Calculated properties

Calculations on rhombohedral Pb5S3Se2 in R-3m, rhombohedral (uniaxially strained by -3% along [0001]) with HSE06 yield a calculated energy gap of 0.52 eV.

With PBEsol, we obtain for rhombohedral Sr2NiCu in R3m, rhombohedral (remark: without LO-TO splitting) a highest Γ-point phonon frequency of 211 cm⁻¹.

With r2SCAN, we obtain for orthorhombic TbPS in Pnma, orthorhombic (T/K = 600) a median free path of the heat carriers of 15 nm, a median speed of heat-carrying phonons of 2.5 km s⁻¹ and a thermal-conductivity-weighted median phonon lifetime of 6.1 ps.

Calculations on tetragonal Ti5Co in P4/mmm, tetragonal with PET-OMat-S (machine-learned potential) yield an enthalpy of formation of -0.12 eV per atom.

Calculations on orthorhombic LiAgCuCl4 in Imma, orthorhombic with r2SCAN yield a minimum copper–chlorine bond distance d_min of 2.27 Å, a minimum lithium–chlorine bond distance d_min of 2.51 Å and a minimum silver–chlorine bond distance d_min of 2.54 Å.

Calculations on orthorhombic CrNi2B4 in Immm, orthorhombic with r2SCAN yield a stiffness coefficient c44 of 149 GPa, a stiffness coefficient c55 of 149 GPa and a stiffness coefficient c66 of 139 GPa.

With r²SCAN+U, we obtain for monoclinic NaSrCrF6 in P21/c, monoclinic a Js of 0.28 T.

With r²SCAN+rVV10, quasi-harmonic to first order, we obtain for Th3SbAs3 in P213 a mean linear thermal expansion coefficient at room temperature from r2SCAN of 8.9 ppm/K, a r²SCAN mean coefficient of linear thermal expansion (CLTE) between 300 and 1000 K of 9.1 ppm/K, an average Grüneisen parameter at room temperature (r2SCAN) of 1.69 and a constant-volume thermal pressure coefficient at room temperature from the r2SCAN functional of 2.58 MPa/K.

With HSE06, we obtain for CdBe3Te4 in Pmn21 a mean atomic volume of 25.1 Å3/atom.

Calculations on a-Sb37Te63 with r²SCAN+rVV10 (remark: a learned potential made the glass) yield a harmonic specific heat at 100 K of 0.170 J/g·K, a harmonic specific heat at 150 K of 0.185 J/g·K, a harmonic specific heat at 200 K of 0.190 J/g·K, a harmonic specific heat at 250 K of 0.193 J/g·K, a harmonic specific heat at room temperature of 0.195 J/g·K and a harmonic specific heat at 400 K of 0.197 J/g·K.

Calculations on Sr2MgPtO6 in R-3 with r2SCAN yield a lightness (L*) of 30, an a* (CIELAB colour) of 8, a CIE 1976 b* coordinate of 0.00 and a C* value in CIELAB color space of 8.

Calculations on a missing O atom in orthorhombic Ba3Sr4O7 in Immm, orthorhombic (Wyckoff 4j, x = 0.5, y = 0, z = 0.07) with r²SCAN with HSE06 band edges (remark: further charges may be stable) yield a ZPL energy for hole capture by the +1 charge state of 2.31 eV, a relaxation energy for hole capture in charge state +1 of 0.66 eV, an average phonon energy for hole capture in charge state +1 of 43 meV, a lower bound on the Huang–Rhys factor S for hole capture in charge state +1 of 15.2, a classical barrier for nonradiative hole capture in charge state +1 of 1.04 eV and a photoluminescence peak energy for radiative recombination of a valence-band hole with the defect in charge state +1 of 1.66 eV.

With r2SCAN, we obtain for KZn2(HPO4)(PO4) in P-1 a stiffness coefficient c11 of 74.2 GPa, a stiffness coefficient c12 of 30.4 GPa, a stiffness coefficient c13 of 33.1 GPa, a stiffness coefficient c22 of 70.8 GPa, a stiffness coefficient c23 of 35.1 GPa and a stiffness coefficient c33 of 66.3 GPa.

Calculations on monoclinic NbWGe2Si2 in C2/m, monoclinic ((001) in-plane biaxial strain of -1.6%) with r2SCAN yield a cell parameter a of 8.626 Å, a b-axis lattice constant of 3.246 Å, a length of lattice vector c of 6.668 Å, a mass per unit volume of 9.141 g/cc, an average nearest-neighbor distance ⟨dNN⟩ of 2.643 Å and a minimum first-shell coordination distance d_min of Nb of 2.690 Å.

With r²SCAN+U, we obtain for Mg2FeWO6 in P21/c an electron effective mass at 10° from [10−1] of 2.0 mₑ, an electron effective mass at 27° from [101] of 2.8 mₑ and an effective electron mass in the b direction of 4.1 mₑ.

Calculations on Ta5Ga3N in P63/mcm with r2SCAN yield an enthalpy of formation of -0.57 eV per atom.

With r²SCAN+U+rVV10, we obtain for RhBr3 in Pnma a mean atomic volume of 27.3 Å3/atom.

Calculations on rhombohedral NaSmTe2 in R-3m, rhombohedral with HSE06 yield a Seebeck tensor component Saa at 900 K without doping of -199 μV/K and a Seebeck coefficient Sc of the undoped material at 900 K of -378 μV/K.

Calculations on orthorhombic Nb4RuIr3 in Pmmm, orthorhombic with r2SCAN yield a bare plasma frequency ωpl of 6.86 eV, a root-mean-square Fermi velocity of 5.92 ×10⁵ m/s, an electrical resistivity times electron MFP of 6.68 ×10⁻¹⁶ Ω m², a lowest Drude plasma frequency of 6.47 eV, a maximum plasma frequency of 7.06 eV and a ρ0λ along the best axis of 6.32 ×10⁻¹⁶ Ω m².

Calculations on SrRh4Zn8 in I4/mmm with r2SCAN yield a Vzz at the Sr nucleus of 4.72 ×10²¹ V/m², an EFG asymmetry (Sr) of 0.00, a Sr quadrupolar coupling constant CQ (absolute value) of 34.8 MHz, a highest NQR transition frequency for Sr of 5.80 MHz, a Vzz at the Rh nucleus of -12.6 ×10²¹ V/m² and an EFG asymmetry (Rh) of 0.23.

Calculations on tetragonal Sr2AgZn4In3 in P-4m2, tetragonal with r2SCAN yield an In 5p orbital occupancy per atom of 3.3 and an indium 5p band centre (filled states only, Fermi level at zero) of -2.18 eV.

With r²SCAN with HSE06 band edges, we obtain for a crystalline scandium/a-HfSiO4 gate stack (remark: a learned potential made the glass; doubtful) a Schottky barrier to the valence band of 5.151 eV.

Calculations on tetragonal NiPdAl2 in P4/mmm, tetragonal with r2SCAN yield an unscreened intraband plasma energy of 7.37 eV, a minimum principal-axis bare plasma energy ħω_p,min of 7.22 eV, a position of the lowest plasmon resonance of 18.21 eV, a negative of the ratio of the real to the imaginary part of the permittivity at 633 nm of 0.43, a percentage of solar radiation absorbed by an opaque slab of 34 % and a visible light transmittance of a 10 nm film of 54 %.

Calculations on tetragonal MnNiAl2 in P4/mmm, tetragonal with r2SCAN yield a resistivity × MFP, worst axis of 10.5 ×10⁻¹⁶ Ω m² and a current spin polarization of 31 %.